First-principles data

LaMgPd₄Al₂ in R3̄m, No. 166 was studied in DFT (r2SCAN), where its shear modulus equals 33.6 GPa, its Young's modulus equals 91.1 GPa, its Poisson ratio equals 0.36, its density equals 7.45 g/cm³, its hydrostatic bulk modulus equals 106 GPa and its universal anisotropy index equals 0.32.
Within DFT (r2SCAN), lithium titanium phosphate in R3̄c, No. 167 is found to have a shear modulus of 61.8 GPa, a Young's modulus of 154 GPa, a Poisson ratio of 0.25, a density of 2.94 g/cm³, a hydrostatic bulk modulus of 95.1 GPa and a universal anisotropy index of 0.47.
Within DFT (r2SCAN), dicobalt arsenide in Amm2, No. 38 is found to have a shear modulus of 71 GPa and a Young's modulus of 186 GPa.
Within r²SCAN+rVV10, C20H18I4N4O2 in P-1 is found to have a shear modulus of 8.2 GPa, a Young's modulus of 21.2 GPa, a Poisson ratio of 0.30, a density of 2.29 g/cm³, a hydrostatic bulk modulus of 10.3 GPa and a universal anisotropy index of 13.
SnVSbO₆ in P4₂nm, No. 102 was studied in r²SCAN+U, where its shear modulus equals 100 GPa, its Young's modulus equals 260 GPa, its Poisson ratio equals 0.30, its density equals 6.28 g/cm³, its hydrostatic bulk modulus equals 213 GPa and its universal anisotropy index equals 1.4.
Sc₂HfFe₅Co in R3̄m, No. 166 was studied in DFT (r2SCAN), where its shear modulus equals 79 GPa and its Young's modulus equals 199 GPa.
As measured, KNaCuSi4O10 (P-1) has a density of 2.75 g/cm³ (litidionite, triclinic). Within DFT (r2SCAN), litidionite (KNaCuSi₄O₁₀) is found to have a shear modulus of 30.4 GPa, a Young's modulus of 75.6 GPa, a Poisson ratio of 0.24, a density of 2.90 g/cm³, a hydrostatic bulk modulus of 35.9 GPa and a universal anisotropy index of 2.6.
Within DFT (r2SCAN), La₄Ni₂In₃ in P2/m, No. 10 is found to have a shear modulus of 21.2 GPa, a Young's modulus of 56.2 GPa, a Poisson ratio of 0.32, a density of 7.08 g/cm³, a hydrostatic bulk modulus of 51.7 GPa and a universal anisotropy index of 1.0.
Within r²SCAN+rVV10, C16H30N4O2S2 in P-1 is found to have a shear modulus of 5.8 GPa, a Young's modulus of 15.1 GPa, a Poisson ratio of 0.31, a density of 1.36 g/cm³, a hydrostatic bulk modulus of 12.9 GPa and a universal anisotropy index of 1.7.
Nb₄WMo in Cmmm, No. 65 was studied in DFT (r2SCAN), where its shear modulus equals 48.7 GPa, its Young's modulus equals 135 GPa, its Poisson ratio equals 0.39, its density equals 10.5 g/cm³, its hydrostatic bulk modulus equals 207 GPa and its universal anisotropy index equals 1.4.
Within r²SCAN+rVV10, C₆H₁₆Cl₆N₄O₄Re in P1̄, No. 2 is found to have a shear modulus of 7.9 GPa, a Young's modulus of 20.7 GPa, a Poisson ratio of 0.31, a density of 2.38 g/cm³, a hydrostatic bulk modulus of 17.3 GPa and a universal anisotropy index of 3.0.
Within DFT (r2SCAN), zinc titanium nitride in I4̄2d, No. 122 is found to have a shear modulus of 63.2 GPa, a Young's modulus of 169 GPa, a Poisson ratio of 0.34, a density of 4.91 g/cm³, a hydrostatic bulk modulus of 172 GPa and a universal anisotropy index of 0.69.
Zr₂NiIr₂CuAl₂ in P4̄m2, No. 115 was studied in DFT (r2SCAN), where its shear modulus equals 52.9 GPa, its Young's modulus equals 145 GPa, its Poisson ratio equals 0.37, its density equals 10 g/cm³, its hydrostatic bulk modulus equals 185 GPa and its universal anisotropy index equals 0.66.
As measured, LaAl4 (I4/mmm) has a density of 4.08 g/cm³ (tetragonal, X-ray density). Within DFT (r2SCAN), LaAl₄ in I4/mmm, No. 139 is found to have a shear modulus of 29.1 GPa, a Young's modulus of 77.0 GPa, a Poisson ratio of 0.32, a density of 3.86 g/cm³, a hydrostatic bulk modulus of 72.4 GPa and a universal anisotropy index of 0.48.
Within r²SCAN+rVV10, Au3F8 in P21/c is found to have a shear modulus of 12.8 GPa, a Young's modulus of 33.9 GPa, a Poisson ratio of 0.33, a density of 8.01 g/cm³, a hydrostatic bulk modulus of 31.1 GPa and a universal anisotropy index of 2.0.
Measurements on P2O5 (amorphous) find a shear modulus of 12.1 GPa and a Young's modulus of 31.3 GPa (293 K). phosphorus pentoxide in C2/m, No. 12 was studied in r²SCAN+rVV10, where its shear modulus equals 24 GPa and its Young's modulus equals 59 GPa.
ZrTi₂Ni₂Pd₂As₄ in Pm, No. 6 was studied in DFT (r2SCAN), where its shear modulus equals 63.1 GPa, its Young's modulus equals 165 GPa, its Poisson ratio equals 0.31, its density equals 7.65 g/cm³, its hydrostatic bulk modulus equals 141 GPa and its universal anisotropy index equals 0.14.
Within DFT (r2SCAN), ScZr₃Sb₂ in I4mm, No. 107 is found to have a shear modulus of 41 GPa and a Young's modulus of 108 GPa.
Y₆Mg₂₃C in Fm3̄m, No. 225 was studied in DFT (r2SCAN), where its shear modulus equals 26.2 GPa, its Young's modulus equals 65.5 GPa, its Poisson ratio equals 0.25, its density equals 2.57 g/cm³, its hydrostatic bulk modulus equals 43.8 GPa and its universal anisotropy index equals 0.98.
Within DFT (r2SCAN), Mn₃Ni₂Be₂₀Al₅ in Cmc2₁, No. 36 is found to have a shear modulus of 147.9 GPa and a Young's modulus of 323 GPa.
CaIr3Ga2 in P6/mmm was studied in DFT (r2SCAN), where its shear modulus equals 83.7 GPa, its Young's modulus equals 216 GPa, its Poisson ratio equals 0.29, its density equals 12.2 g/cm³, its hydrostatic bulk modulus equals 172 GPa and its universal anisotropy index equals 0.04.
Mn15O20Br6 in Fm-3m was studied in r²SCAN+U, where its shear modulus equals 60.4 GPa, its Young's modulus equals 157 GPa, its Poisson ratio equals 0.30, its density equals 4.83 g/cm³, its hydrostatic bulk modulus equals 129 GPa and its universal anisotropy index equals 0.01.
Au2P2S6 in C2/m was studied in r²SCAN+rVV10, where its shear modulus equals 14.2 GPa, its Young's modulus equals 36.4 GPa, its Poisson ratio equals 0.28, its density equals 4.97 g/cm³, its hydrostatic bulk modulus equals 22.4 GPa and its universal anisotropy index equals 3.4.
Within DFT (r2SCAN), NaCa6Mn7Te14 in R-3 is found to have a shear modulus of 22 GPa and a Young's modulus of 57 GPa.